Calculated properties

DFT-PBEsol gives Ti$_{4}$Co$_{7}$Ge$_{6}$ (Im$\bar{3}$m) a cell volume (Z = 2) of 434.0 Å³ and a volume per atom of 12.76 Å³.

MACE-MPA-0 (machine-learned potential) gives Pb2SnTiO6 (P4mm) a cell volume (10 atoms) of 138.2 Å³ and a volume per atom of 13.82 Å³.

DFT (LDA) predicts that LaGe (Pnma) has a cell volume (8 atoms) of 202.2 Å³.

r2SCAN+rVV10 predicts that Ba$_{2}$Mg$_{4}$Ni$_{2}$ZnCd (P4mm) has a cell volume (20 atoms) of 482.7 Å³.